Computed values

| compound | space group | system | functional | remark | result |
|---|---|---|---|---|---|
| Al2 Ir1 Pd1 Sr1 | P4/nmm | - | r2SCAN | - | interband part of Im ε(ω) at a photon energy of 3 eV 9.3; interband part of Im ε(ω) at a photon energy of 5 eV 3.8 |
| Al1 Sc2 | P6_3/mmc | - | PBE | - | formation energy from the elements -0.35 eV atom⁻¹ |
| Ba1 Ge1 Pd2(11-20) | P6_3/mmc | 8.8 Å slab | BLYP | - | workfunction 2.39 eV |
| Al2 S1 Te2 | Imm2 | - | HSE06 | - | theoretical E_g (direct) 3.437 eV; hole effective mass (harmonic mean over directions) 0.591 m₀; Voigt–Reuss–Hill shear modulus 16.70 GPa; Hill-averaged Young's modulus 40.39 GPa; Poisson's ratio from the Hill-averaged bulk and shear moduli 0.209; isotropic aggregate V_P 3.454 km/s |
| Ge3 Hf1 La2 Pt4 | P-4m2 | - | r2SCAN | - | density of states at the Fermi energy including spin-orbit interaction 0.65 per eV per atom |
| amorphous Si3N (ρ = 2.651 g/cm³) | - | - | r2SCAN+rVV10 | a learned potential made the glass | E 151.936 GPa; mean coordination number (MCN) 3.747; average bond length d_avg 2.107 Å; ΔE_form -0.251 eV atom⁻¹; hydrostatic pressure 2.337 GPa |
| ordered Mg0.25Hg0.25Zn0.5Se | I-42m | V_Se | DD-RSH-CAM | - | trap level E_t − E_v (2+/0) 1.24 eV; trap depth E_c − E_t (2+/0) 1.29 eV |
| Al1 F1 S1 | P-6m2 | - | r2SCAN | - | theoretical minimum vertical gap between the valence and conduction bands 2.80 eV |
| Na1 Nb2 O7 Sc1 | C2 | - | mBJ | - | theoretical energy band gap 4.67 eV |
| Al2 Au3 Sr3 | Cmcm | - | r2SCAN | - | interband part of Im ε(ω) at a photon energy of 3 eV 7.0; interband part of Im ε(ω) at a photon energy of 5 eV 5.1 |
| Cd6SeS3Te2 | C2 | - | CAM-B3LYP | - | theoretical E_g (direct) 4.083 eV |
| orthorhombic CuFe2S3 | - | - | rev-vdW-DF2 | in its own antiferromagnetic order | net magnetic moment μ 0.00 Bohr magnetons per atom |
| ZnO(000-1)–AuCu3 interface | - | - | r2SCAN | - | interfacial energy 1.05 J m⁻² |
| CrVO4-type InPO4 | Cmcm | O vacancy, site 8f at 0 0.25 0.06 | HSE06 | further charges may be stable | trap level E_t − E_v (2+/+) 1.60 eV; trap depth E_c − E_t (2+/+) 2.86 eV; trap level E_t − E_v (+/0) 1.72 eV; donor ionization energy (+/0) 2.74 eV |
| Cd1 K2 Sb2 Sr1 | Pmc2_1 | conduction electrons | HSE06+SOC | - | highest power factor normalised by the relaxation time at 300 K 1.5 ×10¹⁰ W/(m K² s); highest power factor normalised by the relaxation time at 600 K 6.2 ×10¹⁰ W/(m K² s); highest power factor normalised by the relaxation time at 900 K 15 ×10¹⁰ W/(m K² s) |
| RbLiMnCl4 | P21/m | - | r2SCAN+U+rVV10 | - | principal component of the electric field gradient at the rubidium site -2.47 ×10²¹ V/m²; asymmetry parameter of the electric field gradient at Rb 0.41; modulus of the rubidium nuclear quadrupole coupling e²Qq/h 7.98 MHz; max. NQR freq. (Rb) 4.10 MHz; principal component of the electric field gradient at the lithium site 0.043 ×10²¹ V/m²; asymmetry parameter of the electric field gradient at Li 0.72 |